First-principles data

DFT (LDA) gives Ge3SiC2 in P3m1 a volume of the unit cell of 89.57 Å³ and a number of formula units Z of 1. DFT-r2SCAN predicts that Ca₃Ga₂N₄ in C2/c, monoclinic has a volume of the unit cell of 491.0 Å³ and a number of formula units Z of 4.